Calculated properties

1. IrSi in P213, (210) surface: r²SCAN surface energy σ 1.77 J/m²
2. Ta$_{5}$Nb$_{3}$O$_{12}$(100) surface in P1, triclinic: r²SCAN surface energy σ 1.12 J/m²